Simulation summary

Within PET-OMat-S (machine-learned potential), cubic AsEr (Fm-3m, #225) (remark: not the ground state) is found to have a conventional cell volume (Z = 4) of 192.3 Å³ and a volume per atom of 24.04 Å³.

monteponite (CdO) was studied in PET-MAD (a learned potential that was trained on r2SCAN), at its own relaxed structure and not DFT's, where its conventional cell volume (Z = 4) equals 104.1 Å³.

Within MACE-MPA-0+D3(BJ) (machine-learned potential), rhombohedral HfS6SnTi (R3, #146) (remark: doubtful: it relaxed to a cell whose proportions differ from the given one's by over 8%) is found to have a conventional cell volume (hexagonal axes) of 561.2 Å³ and a number of formula units Z of 3.

Sc3Pd2Al4 (P-6) was studied in rMS-RPBEl, where its conventional cell volume equals 163.8 Å³, its number of formula units Z equals 1 and its volume per atom equals 18.20 Å³.

Within r2SCAN, CoPtO3 (Cmmm) is found to have a conventional cell volume of 212.9 Å³ and a number of atoms in the cell of 20.

orthorhombic La5RhSb2 (Pnma, #62) was studied in r2SCAN+rVV10, where its conventional cell volume (32 atoms) equals 988.2 Å³.

rhombohedral Al2F12MgSi (R-3, #148) was studied in r2SCAN, where its conventional cell volume (hexagonal axes, Z = 3) equals 518.9 Å³.

rhombohedral AlAs3In6P4 (R3m, #160) was studied in GFN1-xTB (tight binding), where its conventional cell volume (hexagonal axes, 42 atoms) equals 1100 Å³.

hexagonal FeHfP (P-62m, #189) was studied in r2SCAN, where its conventional cell volume (9 atoms) equals 126.1 Å³.

hexagonal Te2Th (P-62m, #189) was studied in r2SCAN+rVV10, where its conventional cell volume (9 atoms) equals 281.5 Å³.

Within PBEsol, rhombohedral AsBi4GaIn4 (R3m, #160) is found to have a conventional cell volume (hexagonal axes, Z = 3) of 1044 Å³.

Within r2SCAN+rVV10, trigonal S7SeSn3Zr (P3m1, #156) is found to have a conventional cell volume of 280.8 Å³ and a number of formula units Z of 1.

Within PET-MAD-S 1.6 (machine-learned potential), cubic F6MgPb (Fm-3m, #225) is found to have a conventional cell volume of 529.3 Å³, a number of formula units Z of 4 and a volume per atom of 16.54 Å³.

trigonal RbScTe2 (P-3m1, #164) was studied in r2SCAN, where its conventional cell volume (4 atoms) equals 138.7 Å³ and its volume per atom equals 34.67 Å³.

Within BEEF-vdW, pyrope garnet Al2Mg3O12Si3 is found to have a conventional cell volume (Z = 8) of 1552 Å³.

tetragonal Ni4Pt4W (I4/mmm, #139) was studied in r2SCAN, where its conventional cell volume (18 atoms) equals 241.0 Å³.

YSiO3F (P-62c) was studied in r2SCAN, where its conventional cell volume equals 414.7 Å³ and its number of formula units Z equals 6.

Within vdW-DF2, tetragonal PRu2Si (P4/mmm, #123) is found to have a conventional cell volume (Z = 1) of 55.38 Å³.

orthorhombic CdO2Zn (Cmmm, #65) was studied in r2SCAN, where its conventional cell volume equals 235.0 Å³, its number of formula units Z equals 4 and its volume per atom equals 14.69 Å³.

Within r2SCAN, trigonal As2C3N3Ti8 (P-3m1, #164) is found to have a conventional cell volume of 181.6 Å³ and a number of atoms in the cell of 16.

Within MACE-MPA-0 (machine-learned potential), tetragonal In2Rh3Ti (P4/mmm, #123) is found to have a conventional cell volume of 98.22 Å³ and a number of atoms in the cell of 6.

tetragonal CoZn (I41/amd, #141) was studied in r2SCAN, where its conventional cell volume (Z = 4) equals 97.12 Å³.

Within r2SCAN, orthorhombic Au2PbS4Si (I222, #23) is found to have a conventional cell volume (16 atoms) of 386.3 Å³.

Within BEEF-vdW, tetragonal HgMg2S4Zn (P-4m2, #115) is found to have a conventional cell volume of 188.1 Å³, a number of formula units Z of 1 and a volume per atom of 23.51 Å³.

Within LDA, full-Heusler Co2FeGa is found to have a conventional cell volume (16 atoms) of 172.9 Å³.

Zr4CoGa (P4/mcc) was studied in r2SCAN, where its conventional cell volume equals 233.6 Å³, its number of formula units Z equals 2 and its volume per atom equals 19.47 Å³.

Within PET-OMAD-S (machine-learned potential), anti-K2NiF4-type As2Ca4O is found to have a conventional cell volume (Z = 2) of 309.3 Å³.

YRuSi2 (Pnma) was studied in r2SCAN, where its conventional cell volume equals 277.6 Å³ and its number of atoms in the cell equals 16.

Within r2SCAN, trigonal As3GaInPtSr2 (P3m1, #156) is found to have a conventional cell volume (Z = 1) of 205.4 Å³ and a volume per atom of 25.68 Å³.

Within r2SCAN, monoclinic Pt3Ti2 (C2/m, #12) is found to have a conventional cell volume (Z = 2) of 153.7 Å³ and a volume per atom of 15.37 Å³.

Within MACE-MPA-0 (machine-learned potential), trigonal GeHfO8Si2 (P3m1, #156) is found to have a conventional cell volume (12 atoms) of 254.7 Å³ and a volume per atom of 21.23 Å³.

tetragonal Ni2PdZn (P4/mmm, #123) was studied in MACE-MPA-0 (machine-learned potential), where its conventional cell volume equals 50.98 Å³ and its number of atoms in the cell equals 4.